{"formula": "Co2P5O16", "sg": "P2/c", "xc": "r2SCAN+U", "energy of formation [eV per atom]": -2.03}
{"formula": "AgHgBrF2", "sg": "P21/m", "xc": "r2SCAN+rVV10", "energy of formation [eV per atom]": -1.12}
{"formula": "CuHg2AlSe2S2", "sg": "Fmm2", "xc": "DFT (LDA)", "remark": "doubtful: it includes the strain energy of another functional's geometry", "energy of formation [eV per atom]": -0.48}
{"formula": "K3PuO4(OH)2·2H2O", "sg": "P21/c", "xc": "DFT-r2SCAN", "energy of formation [eV per atom]": -1.70}
{"formula": "In3Ti2S8", "sg": "Imm2", "xc": "DFT-r2SCAN", "energy of formation [eV per atom]": -1.07}
{"formula": "NbNiZn2", "sg": "I4/mmm", "xc": "DFT-r2SCAN", "energy of formation [eV per atom]": -0.16}
{"formula": "MgAu5Al", "sg": "P4/mmm", "xc": "DFT-r2SCAN", "energy of formation [eV per atom]": -0.37}
{"formula": "La4As2TeSe", "sg": "P2/m", "xc": "r2SCAN+rVV10", "energy of formation [eV per atom]": -2.00}